{"formula": "ScAlGe", "sg": "Cmcm", "xc": "DFT-r2SCAN", "remark": "metallic, and in good metals electrons carry most of the heat", "electronic thermal conductivity LσT at room temperature (Wiedemann–Franz) [W/m·K]": 35, "bulk/shear modulus ratio": 1.54, "longitudinal speed of sound [km s⁻¹]": 6.34, "transverse acoustic velocity [km s⁻¹]": 3.74, "mean sound velocity v_m [km s⁻¹]": 4.14, "Debye temperature T_D [K]": 472, "amorphous limit of the lattice thermal conductivity [W/m·K]": 1.1}
{"formula": "a-SiC₀.₁₂₁N₀.₃₉₄ (2.588 g/cc)", "xc": "r2SCAN+rVV10", "remark": "a learned potential made the glass", "minimum thermal conductivity κ_min at room temperature from the Cahill model [W/m·K]": 1.3, "Cahill–Pohl κ_min(T → ∞) [W/m·K]": 1.7, "longitudinal acoustic velocity [km s⁻¹]": 8.48, "shear wave speed [km s⁻¹]": 5.02}